BaAgNiAl$_5$ (#12) by MACE-MPA-0 (machine-learned potential) → formation energy -0.3 eV per atom
TiMo (Amm2) by SevenNet-0 (machine-learned potential) → formation energy -0.3 eV per atom